Q: What does r2SCAN meta-GGA give for Ir2GaB2 (space group I4/mmm)?
A: The E_f is -0.31 eV/atom.

Task: estimate the r2SCAN meta-GGA result for Ta₄Ni₂C (space group No. 227) (remark: without LO-TO splitting).
Answer: highest-frequency Γ mode without LO–TO splitting 704 cm^-1

Q: What does a dielectric-dependent hybrid + spin-orbit coupling give for the interface of β-(AlₓGa₁₋ₓ)₂O₃ (x = 0.375) with β-Al₁.₂₅In₀.₂₅Ga₀.₅O₃, coherently strained to (2̄01)-oriented β-Al₁.₅Ga₀.₅O₃?
A: The conduction-band edge of β-Al₁.₂₅In₀.₂₅Ga₀.₅O₃ above that of β-Al₀.₇₅Ga₁.₂₅O₃ is 0.0790 eV, the computed band gap E_g of β-Al₀.₇₅Ga₁.₂₅O₃ is 6.10 eV and the computed band gap E_g of β-Al₁.₂₅In₀.₂₅Ga₀.₅O₃ is 6.08 eV.

Q: What does r2SCAN meta-GGA give for Sr3Cu4Sn4 (space group Immm)?
A: The E_f is -0.41 eV/atom.

Task: estimate the DFT-LDA result for OsRu8As6 (space group R-3) (remark: doubtful: it includes the strain energy of another functional's geometry).
Answer: E_f 0.11 eV/atom

Q: What does r2SCAN meta-GGA give for Mn₂IrPd (space group No. 139)?
A: The net spin moment is 0.00 μ_B/atom.

Task: estimate the r2SCAN meta-GGA result for Co₅MnS₈ (space group No. 216).
Answer: net spin moment 0.14 μ_B/atom

Q: What does r2SCAN meta-GGA give for Sc₄ZrN₂ (space group No. 156)?
A: The volume per atom is 16.9 Å³ per atom.

Task: estimate the r2SCAN meta-GGA result for La₃SiO₂N₃ (space group No. 42).
Answer: V_zz(Si) 3.68 ×10²¹ V/m² and silicon electric field gradient (EFG) asymmetry parameter 0.53

Q: What does HISS+SOC give for NbMo₁₅ (space group No. 221)?
A: The volume per atom is 15.5 Å³ per atom.

Task: estimate the HSE06 hybrid DFT result for La₃RuZn₂ (space group No. 123) ((001) biaxial strain, ε = -1.6%).
Answer: lowest ω_opt(Γ) (< 0 if imaginary) 51.89 cm^-1

Task: estimate the DFT-LDA result for PbHfS₃ (space group No. 161) ((0001) biaxial strain, ε = -1.6%).
Answer: m_h* (harmonic average over directions) 0.563 m_0

Task: estimate the rVV10 result for W₂TiO₆ (space group No. 187).
Answer: lowest ω_opt(Γ) (< 0 if imaginary) -230.8 cm^-1

Task: estimate the DFT-LDA result for Ag₂Au₆Ga₂Sb (space group No. 8).
Answer: E_f -0.06 eV/atom

Q: What does PET-MAD-S 1.6 (machine-learned potential) give for Ba₂AuP (space group No. 225)?
A: The polycrystalline P-wave velocity is 3.247 km s⁻¹, the polycrystalline shear wave velocity is 1.806 km s⁻¹ and the Debye temperature Θ_D from the average sound velocity is 191.6 K.

Task: estimate the HSE06 hybrid DFT result for zinc metastannate (space group No. 38).
Answer: E_f -1.39 eV/atom